the bismuth sulfide (100) [Pnma]/RbO(011) [Immm] interface was studied in r2SCAN+rVV10 with HSE06 band edges, where its valence band lineup (Bi2S3 measured from RbO) equals -1.16 eV. Within r2SCAN+rVV10 with HSE06 band edges, the Si3Ge(112) [P-4m2] [diamond structure (110)]/KLaO2(10-14) [R-3m] interface is found to have a valence band lineup (Si3Ge measured from KLaO2) of 2.56 eV and a conduction band lineup (Si3Ge measured from KLaO2) of -1.75 eV. the indium nitride (10-10) [P63mc]/lanthanum oxyorthosilicate (010) [P21/c] interface was studied in r2SCAN+rVV10 with HSE06 band edges, where its valence band lineup (InN measured from La2SiO5) equals 2.07 eV and its conduction band lineup (InN measured from La2SiO5) equals -3.49 eV. the boron nitride (0001) [P63/mmc]/copper aluminum disulfide (101) [I-42d] interface was studied in r2SCAN+rVV10 with HSE06 band edges, where its valence band lineup (BN measured from CuAlS2) equals -0.31 eV and its conduction band lineup (BN measured from CuAlS2) equals 2.07 eV. the tin diselenide (0001) [P-3m1]/Ba2ZnSb2(110) [Ibam] interface was studied in r2SCAN+rVV10 with HSE06 band edges, where its valence band lineup (SnSe2 measured from Ba2ZnSb2) equals -1.04 eV and its conduction band lineup (SnSe2 measured from Ba2ZnSb2) equals -0.38 eV. the barium magnesium fluoride (010) [Cmc21]/barium zirconate (100) [Pm-3m] interface, lattice match 2 was studied in r2SCAN+rVV10 with HSE06 band edges, where its valence band lineup (BaMgF4 measured from BaZrO3) equals -3.43 eV and its conduction band lineup (BaMgF4 measured from BaZrO3) equals 1.35 eV. I-42d ZnCN2(110) on Cmcm BaPdS2(110) was studied in r2SCAN+rVV10 with HSE06 band edges, where its valence band lineup (ZnCN2 measured from BaPdS2) equals -1.20 eV and its conduction band lineup (ZnCN2 measured from BaPdS2) equals 2.52 eV. the lithium iodide (100) [Fm-3m]/ScAuSn(100) [F-43m] interface was studied in r2SCAN+rVV10 with HSE06 band edges, where its valence band lineup (LiI measured from ScAuSn) equals -2.97 eV and its conduction band lineup (LiI measured from ScAuSn) equals 1.84 eV. the calcium fluoride (110) [Fm-3m]/La2TiO5(001) [Pnma] interface was studied in r2SCAN+rVV10 with HSE06 band edges, where its valence band lineup (CaF2 measured from La2TiO5) equals -2.72 eV and its conduction band lineup (CaF2 measured from La2TiO5) equals 1.67 eV. P63/mmc BN(0001) on Fddd BaAu2P4(011) was studied in r2SCAN+rVV10 with HSE06 band edges, where its valence band lineup (BN measured from BaAu2P4) equals -2.18 eV and its conduction band lineup (BN measured from BaAu2P4) equals 2.57 eV. the cesium hexachloroplumbate(IV) (110) [Fm-3m]/zinc sulfide (110) [F-43m] interface was studied in r2SCAN+rVV10 with HSE06 band edges, where its valence band lineup (Cs2PbCl6 measured from ZnS) equals -1.92 eV and its conduction band lineup (Cs2PbCl6 measured from ZnS) equals -2.91 eV. the SrGeTeO6(11-20) [P312]/praseodymium aluminate (10-11) [R-3c] interface was studied in r2SCAN+rVV10 with HSE06 band edges (remark: 4f levels left out), where its valence band lineup (SrGeTeO6 measured from PrAlO3) equals -2.36 eV and its conduction band lineup (SrGeTeO6 measured from PrAlO3) equals -2.55 eV. I-42d ZnSnP2(110) on I-42d CdSnP2(110) was studied in r2SCAN+rVV10 with HSE06 band edges (remark: not checked against measurements), where its valence band lineup (ZnSnP2 measured from CdSnP2) equals 0.01 eV and its conduction band lineup (ZnSnP2 measured from CdSnP2) equals 0.53 eV. Within r2SCAN+rVV10 with HSE06 band edges, P-3m1 Ba3MgNb2O9(11-20) on P42/mnm MnF2(110), fit 2 is found to have a valence band lineup (Ba3MgNb2O9 measured from MnF2) of -0.608 eV and a conduction band lineup (Ba3MgNb2O9 measured from MnF2) of -1.17 eV. Within r2SCAN+rVV10 with HSE06 band edges, the NaTmS2(0001) [R-3m]/InGaO3(10-10) [P63/mmc] interface (remark: 4f levels left out) is found to have a valence band lineup (NaTmS2 measured from InGaO3) of 2.10 eV and a conduction band lineup (NaTmS2 measured from InGaO3) of 1.97 eV. Within r2SCAN+rVV10 with HSE06 band edges, the lithium fluoride (100) [Fm-3m]/magnesium sulfide (100) [Fm-3m] interface is found to have a valence band lineup (LiF measured from MgS) of -4.20 eV and a conduction band lineup (LiF measured from MgS) of 3.81 eV.